BaCu2O2 (space group I41/amd), +1.5% shear strain between [100] and [001] | PBEsol (remark: without LO-TO splitting) | highest phonon wavenumber at q = 0 (without LO–TO splitting) 610 cm⁻¹
Ba2 Bi1 Dy1 O6 (space group Fm-3m) | r2SCAN (remark: has imaginary modes; without LO-TO splitting) | highest phonon wavenumber at q = 0 (without LO–TO splitting) 722 cm⁻¹
Mg1 Pd3 (space group I4/mmm) | r2SCAN (remark: without LO-TO splitting) | highest phonon wavenumber at q = 0 (without LO–TO splitting) 254 cm⁻¹
B2 Ir2 La1 N1 (space group I4/mmm), +1.6% strain along [001], no Poisson relaxation | PBEsol (remark: without LO-TO splitting) | highest phonon wavenumber at q = 0 (without LO–TO splitting) 1058 cm⁻¹
SrBi2Ta2O9 (space group I4/mmm) | r2SCANh (remark: without LO-TO splitting) | highest phonon wavenumber at q = 0 (without LO–TO splitting) 794 cm⁻¹
Ba1 Hf1 Na1 Nb1 O6 (space group F-43m) | PBEsol (remark: without LO-TO splitting) | highest phonon wavenumber at q = 0 (without LO–TO splitting) 867 cm⁻¹
As1 Ti6 (space group P-31m) | PBEsol (remark: without LO-TO splitting) | highest phonon wavenumber at q = 0 (without LO–TO splitting) 360 cm⁻¹
AgRhF5 (space group C2/c) | PBEsol+U (remark: without LO-TO splitting) | highest phonon wavenumber at q = 0 (without LO–TO splitting) 619 cm⁻¹
LiSr2PO (space group P4/mmm) | SevenNet-0+D3(BJ) (machine-learned potential) (remark: without LO-TO splitting) | highest phonon wavenumber at q = 0 (without LO–TO splitting) 420 cm⁻¹
Ag1 Au2 Nb1 (space group P4/mmm) | HSE06 (remark: without LO-TO splitting) | highest phonon wavenumber at q = 0 (without LO–TO splitting) 193 cm⁻¹
Ir2 La1 Zr2 (space group I4/mmm) | HSE06 (remark: without LO-TO splitting) | highest phonon wavenumber at q = 0 (without LO–TO splitting) 227 cm⁻¹
Si4GeSn3 (space group P2), +1.2% uniaxial strain along [001] | GFN1-xTB (tight binding) (remark: without LO-TO splitting) | highest phonon wavenumber at q = 0 (without LO–TO splitting) 450 cm⁻¹
Si4 Ti1 W1 (space group C2/m) | PET-OMat-S (machine-learned potential) (remark: without LO-TO splitting) | highest phonon wavenumber at q = 0 (without LO–TO splitting) 429 cm⁻¹
Mn5 O16 Pb3 V2 (space group P-3m1) | r2SCAN+U (remark: has imaginary modes; without LO-TO splitting) | highest phonon wavenumber at q = 0 (without LO–TO splitting) 904 cm⁻¹
Be5 S1 Te4 (space group R3m), (10-10) plane strained biaxially by +2%, remaining dimensions unchanged | HSE06 (remark: without LO-TO splitting) | highest phonon wavenumber at q = 0 (without LO–TO splitting) 570 cm⁻¹
O4 Ta1 Y1 (space group C2/m) | PET-OMat-S+D3(BJ) (machine-learned potential) (remark: without LO-TO splitting) | highest phonon wavenumber at q = 0 (without LO–TO splitting) 843 cm⁻¹; vs experiment: O4 Ta1 Y1 (M fergusonite (monoclinic)): highest zone-centre phonon = 825 cm⁻¹ (Raman-active modes only, Raman spectroscopy)